Simulation summary

Crystal & Space group & Method & Result \\
\hline
orthorhombic W2MoVS8 & #25 & PBE+D3(BJ) & unit-cell volume 204.9 Å³; number of atoms in the cell 12; volume per atom 17.08 Å³ \\
B2 ZrRu & #221 & vdW-DF3-opt2 & unit-cell volume (2 atoms) 34.28 Å³ \\
rhombohedral TiCu2Al4 & #160 & r2SCAN meta-GGA & unit-cell volume (hexagonal axes, Z = 3) 310.5 Å³ \\
Ga13C2 & R-3m & DFT (PBEsol) & unit-cell volume (hexagonal axes, Z = 3) 868.9 Å³ \\
cubic CsNaMoO4 & #216 & r²SCAN+rVV10 & unit-cell volume 732.2 Å³; number of atoms in the cell 28; volume per atom 26.15 Å³ \\
trigonal BaGe4O9 & #150 & rigid-ion Morse (force field) & unit-cell volume 588.4 Å³; number of formula units Z 3 \\
tetragonal SrCaSn2N4 & #99 & r²SCAN0 & unit-cell volume 126.8 Å³; number of formula units Z 1 \\
ScIr2Ga & Fm-3m & DFT-LDA & unit-cell volume (Z = 4) 232.2 Å³; volume per atom 14.51 Å³ \\